We ran PBEsol on Fe₂NiPtB₄ in Pm, monoclinic and found that its cell volume is 67.21 Å³ and its number of atoms in the cell is 8. We ran rigid-ion Morse (force field) on GeSnO₄ in Cmmm, orthorhombic and found that its cell volume is 127.6 Å³, its number of formula units Z is 2 and its volume per atom is 10.64 Å³.